formula  space group  method  remark  net moment per formula unit [μB]
Cd2SCl2  #164  r²SCAN+rVV10  -  0.00
orthorhombic Sr2ScGaO5  -  HSE06  -  0.00
GaAlV4O8  #119  r²SCAN+U  -  0.00
Li2Cd3GeTe3SeS2  #1  r²SCAN+rVV10  -  0.00
Na5LuMo4O16  #88  r2SCAN  -  0.00
Co4Be5Ge  R-3m  r2SCAN  -  0.00
In3Cr2Br9  #156  r²SCAN+U+rVV10  -  3.00
CaV4O8  #166  PBEsol  another spin order may be lower  4.20
CaMg4Pd  #63  r2SCAN  -  0.00
Ho3Mg3CuGa2  P-62m  r2SCAN  4f moments left out  0.00
Fe13Ga3  #38  r2SCAN  -  33.8
Sc(SO4)Cl  Pnma  r²SCAN+rVV10  -  0.00
CuSe3Cl  #12  r²SCAN+rVV10  -  0.00
Mg2HgZnSb4  #7  r2SCAN  -  0.00
Zr2MnSi4  Cmcm  PBE  another spin order may be lower  1.93
CrB-type NbB  Cmcm  r²SCAN+rVV10  -  0.00
MnFe3B4  Pm  PW91  -  5.5
RbBr2F  #123  r2SCAN  -  0.00
YTc3B2  #191  r2SCAN  -  0.00
CoCuHg2  P4/mmm  LAK  another spin order may be lower  1.76
RhAs2  P21/c  HSE06  -  0.00
Ni3Cu  #65  BLYP  -  1.51
La4NiMn3O12  #12  r²SCAN+rVV10  -  13.0
NiBi2  #194  r2SCAN  -  0.00